DFT results

Calculations on TaAlPt3 in Cmcm with SevenNet-0 (machine-learned potential) yield a volume of the conventional unit cell (Z = 4) of 320.2 Å³.